At the r²SCAN level, InNbF<sub>6</sub> (indium niobium fluoride) in R-3m shows a m<sub>e</sub>* of 24.00 m_e.

At the r²SCAN level, YPS in P2<sub>1</sub>/m ([001], [010] shear strain component = +4.5%) shows a m<sub>e</sub>* of 0.49 m_e.

At the r2SCAN+U level, La<sub>2</sub>ZnNiO<sub>6</sub> (lanthanum zinc nickel oxide) in R-3 shows a m<sub>e</sub>* of 1.20 m_e.

According to SCAN, dimagnesium diphosphate in P2<sub>1</sub>/c has a m<sub>e</sub>* of 0.46 m_e.